{"formula": "monoclinic Sr2Pt2Au", "sg": "C2/c, No. 15", "xc": "DFT-r2SCAN", "interband contribution to ε2 at 3 eV": 9.8, "interband contribution to ε2 at 5 eV": 7.3}
{"formula": "rhombohedral BTe", "sg": "R-3m, No. 166", "xc": "rMS-RPBEl", "remark": "doubtful: it includes the strain energy of another functional's geometry", "enthalpy of formation [eV per atom]": 0.13}